DFT results

## InBa2SbTe5 (space group Cmc21, orthorhombic)
r²SCAN+rVV10 results
energy above hull: 0.0 meV/atom
cohesive energy: 3.62 eV/atom
density: 5.84 g/cm³
formation energy with spin-orbit coupling: -1.122 eV/atom
observed: InBa2SbTe5 (orthorhombic): density 6 g/cm³ (153 K, calculated from X-ray cell)

## RuRb5O4F2 (space group Amm2, orthorhombic)
r2SCAN meta-GGA results
energy above hull: 49 meV/atom
cohesive energy: 3.80 eV/atom
density: 3.94 g/cm³

## C6H8CdN10O2 (space group Fdd2)
r²SCAN+rVV10 results
energy above hull: 204 meV/atom
cohesive energy: 4.60 eV/atom
density: 2.12 g/cm³

## ZrInAgBr6 (space group P-31c, trigonal)
r²SCAN+rVV10 results
energy above hull: 78 meV/atom
cohesive energy: 3.42 eV/atom
density: 4.48 g/cm³